## Mg2SiO4 in P1
r²SCAN results
bulk elastic modulus: 35 GPa
experimental value: Mg2SiO4 (orthorhombic): bulk modulus 129 GPa (single crystal, adiabatic, ultrasonic)

## intermetallic Ta5Mo(010) surface in Cmmm, 6.9 Å film
DFT-LDA results
electronic DOS in a window of about ±0.2 eV centered on the Fermi energy: 1.220 states/eV per atom

## Zn2CdMgSe2S2 in C2
GGA-PBEsol results
bulk elastic modulus: 62 GPa

## Ti3Hf5C2N4 in P1
PET-OMAD-S (machine-learned potential) results
G_VRH: 122.8 GPa
polycrystalline Young's modulus (Hill): 306.0 GPa
highest zone-center phonon frequency of the computed cell: 700.9 cm⁻¹
ΔH_mix relative to Hf4CN2 (P1) and Ti4CN2 (P1): 33.63 meV atom⁻¹
isotropic Poisson ratio (VRH): 0.245
longitudinal acoustic velocity (polycrystalline average): 5.832 km s⁻¹

## nickel palladium selenide (NiPd5Se8) in F-43m
r²SCAN results
single-crystal elastic constant C11: 126 GPa
single-crystal elastic constant C12: 84.0 GPa
single-crystal elastic constant C44: 21.5 GPa

## Ca2SiSe4 in Ama2
r2SCAN+rVV10 results
conduction-band effective mass: 0.55 m₀

## In2S3 in I41/amd
r²SCAN results
energy offset between the first and second valence bands: 0.00 eV

## thallium neodymium sulfide (TlNdS2) in R-3m, F_S
r2SCAN+rVV10 with HSE06 band edges results
remark: 4f levels left out
E(+1/0) - E_VBM: 1.90 eV
E_CBM - E(+1/0): 0.26 eV

## Zn2IrRuCo2Ta2 in P-4m2, 193Ir Mössbauer parameters
r²SCAN results
Ir IS vs. Ir metal: 1.18 mm/s

## Ru2LaSiP in Fmm2
SOGGA results
electronic DOS in a window of about ±0.4 eV centered on the Fermi energy: 0.423 states/eV per atom

## Y5Sb4P in I4/mmm
r2SCAN+rVV10 results
zz component of the P electric-field-gradient tensor in its principal axis system: -2.35 ×10²¹ V/m²
electric field gradient asymmetry η at the phosphorus nucleus: 0.00

## intermetallic Hf6FeCo in Amm2
r²SCAN results
single-crystal elastic constant C44: 60.6 GPa
single-crystal elastic constant C55: 21.0 GPa
single-crystal elastic constant C66: 53.3 GPa